DFT results

## NpRhIr2B2 (space group #65)
r2SCAN results
unscreened plasma energy of the conduction electrons: 3.93 eV
minimum Drude plasma frequency over polarization directions: 2.71 eV
energy of the lowest plasmon mode: 16.04 eV
fraction of incident sunlight absorbed by an opaque specimen: 44 %
visible transmittance T_vis at a film thickness of 10 nm: 21 %
spectral extent of optical hyperbolicity: 0.00 eV

## La2Pt4ZnSb3 (space group #115)
r2SCAN results
unscreened plasma energy of the conduction electrons: 3.96 eV
minimum Drude plasma frequency over polarization directions: 3.34 eV
energy of the lowest plasmon mode: 13.07 eV
fraction of incident sunlight absorbed by an opaque specimen: 48 %
visible transmittance T_vis at a film thickness of 10 nm: 30 %
spectral extent of optical hyperbolicity: 0.00 eV

## BaLaPt2 (space group #166)
r2SCAN results
unscreened plasma energy of the conduction electrons: 4.26 eV
minimum Drude plasma frequency over polarization directions: 4.18 eV
energy of the lowest plasmon mode: 1.06 eV
interband threshold energy E_ib: 0.38 eV
width of the transparency window above the plasmon: 0.00 eV
fraction of incident sunlight absorbed by an opaque specimen: 57 %

## ScCo2IrB (space group #123)
r2SCAN results
unscreened plasma energy of the conduction electrons: 2.96 eV
minimum Drude plasma frequency over polarization directions: 2.50 eV
energy of the lowest plasmon mode: 15.28 eV
fraction of incident sunlight absorbed by an opaque specimen: 49 %
visible transmittance T_vis at a film thickness of 10 nm: 22 %
spectral extent of optical hyperbolicity: 0.00 eV

## Ba5Pd2Au (space group I4/mcm)
r2SCAN results
unscreened plasma energy of the conduction electrons: 1.85 eV
minimum Drude plasma frequency over polarization directions: 1.63 eV
energy of the lowest plasmon mode: 2.88 eV
width of the transparency window above the plasmon: 0.00 eV
−ε_1/ε_2 at 633 nm: 0.53
fraction of incident sunlight absorbed by an opaque specimen: 44 %

## Ru2ZrIn (space group #225)
r2SCAN results
unscreened plasma energy of the conduction electrons: 4.27 eV
energy of the lowest plasmon mode: 13.83 eV
fraction of incident sunlight absorbed by an opaque specimen: 48 %
visible transmittance T_vis at a film thickness of 10 nm: 28 %
mean imaginary part of the interband dielectric function from 800 to 2500 nm: 17

## Y4SbSe3 (space group Cmmm)
r²SCAN+rVV10 results
unscreened plasma energy of the conduction electrons: 4.13 eV
minimum Drude plasma frequency over polarization directions: 3.92 eV
energy of the lowest plasmon mode: 15.64 eV
−ε_1/ε_2 at 633 nm: 0.08
fraction of incident sunlight absorbed by an opaque specimen: 48 %
visible transmittance T_vis at a film thickness of 10 nm: 69 %

## Ba3Zn10In (space group #71)
r2SCAN results
unscreened plasma energy of the conduction electrons: 3.52 eV
minimum Drude plasma frequency over polarization directions: 3.03 eV
energy of the lowest plasmon mode: 10.44 eV
−ε_1/ε_2 at 633 nm: 0.53
fraction of incident sunlight absorbed by an opaque specimen: 30 %
visible transmittance T_vis at a film thickness of 10 nm: 22 %